First-principles data

AuNiSr4 (P21/c, No. 14) | r2SCAN | computed VBM–CBM gap: 0.0 eV